DFT results

At the DFT-HSE06 level, SrRhSi (P4/nmm) shows a N(E) within ~0.2 eV of E<sub>F</sub> of 0.404 states/eV per atom, a VRH shear modulus G of 34.34 GPa, an E<sub>VRH</sub> of 80.88 GPa, a c<sub>11</sub> of 147.8 GPa, a c<sub>12</sub> of 49.05 GPa and a c<sub>13</sub> of 16.75 GPa. According to TASK, CeAu2In (Fm-3m) has a N(E) within ~0.2 eV of E<sub>F</sub> of 0.815 states/eV per atom, a mean magnitude of the group velocity on the Fermi surface of 3.914 10⁵ m/s, an electron spin polarization in an energy window around E<sub>F</sub> of 44.75 % and a highest spin moment of any atom of 0.798 μB.